Calculated properties

Calculations on Hf3ZrO8 [Amm2] (+3% biaxial strain parallel to (001)) with r2SCAN yield a distance from Zr to its farthest first-shell neighbor of 2.101 angstrom and a strain perpendicular to the (001) plane of -1.087 %.